First-principles data

[r2SCAN] Hf6CI12 [R-3, #148]: net magnetic moment per formula unit = 0.00 μB
[revPBE] MnAs2O6 [P-31m] (remark: other calculations of this phase find no net moment): magnetic moment = 5.00 μB/formula unit
[r2SCAN+rVV10] MgZrTe3 [Fddd, #70]: magnetic moment per formula unit = 0.00 μB
[r2SCAN] Mg2Ti3VS8 [Cm, #8]: magnetic moment per formula unit = 5.00 μB
[r2SCAN+D4] Sb2Te3 [P21/m, #11]: total spin moment = 0.00 μB/formula unit
[r2SCAN] KIn2Bi3 [P-421m]: total magnetic moment = 0.00 μB per formula unit
[HSE06] Pd2CoNi4 [Imm2, #44] (remark: another spin order may be lower): magnetic moment per formula unit = 6.16 μB
[r2SCAN+U] Zn3CoFe8O16 [P-4m2, #115]: net moment = 0.00 μB per formula unit
[PBEsol] Gd2Te3 [Pnma, #62] (remark: other calculations of this phase find no net moment): total magnetic moment per formula unit = 14.0 μB
[PBEsol+SOC] Tb3Ga5O12 [Ia-3d] (remark: another spin order may be lower): total spin moment = 17.80 μB per formula unit
[r2SCAN] PtSnGe [Cmce]: total spin moment = 0.00 μB/formula unit
[r2SCAN] franklinite (ZnFe2O4): net moment per formula unit = 0.00 μB